Simulation summary

Q: What does SOGGA11 give for TaCu3Al2 in P63/mmc?
A: The conventional cell volume is 175.8 Å³ and the number of atoms in the cell is 12.

Q: What does DFT (r2SCAN) give for Cs2SrCeCl6 in R-3m?
A: The volume of the conventional unit cell (hexagonal axes) is 1108 Å³ and the number of formula units Z is 3.